orthorhombic RaY2NiO5 (space group Immm, no. 71) | r²SCAN+U | field gradient Vzz (Ra): -29.9 ×10²¹ V/m² | field gradient's asymmetry (Ra): 0.68 | field gradient Vzz (Y): -5.59 ×10²¹ V/m² | field gradient's asymmetry (Y): 0.62 | field gradient Vzz (Ni): -12.8 ×10²¹ V/m² | field gradient's asymmetry (Ni): 0.04